Computed values

Formula	Method	Density of electronic states g(E) within roughly 0.4 eV on either side of the Fermi level [states/eV per atom]	G_Hill [GPa]	Isotropic Young's modulus in the Voigt–Reuss–Hill (VRH) scheme [GPa]	Elastic stiffness coefficient c11 [GPa]	Elastic stiffness coefficient c12 [GPa]	Elastic stiffness coefficient c13 [GPa]
Mg2Sr Laves phase	PBEsol	0.737	17.51	43.27	49.86	15.56	14.55